Within r²SCAN, Ba8Be24O31 (space group C2) is found to have an elastic shear modulus of 78 GPa and a Young's modulus (Y) of 197 GPa.

Within r²SCAN+rVV10, Ta2Te (space group P4/nmm) is found to have an elastic shear modulus of 29 GPa and a Young's modulus (Y) of 77 GPa.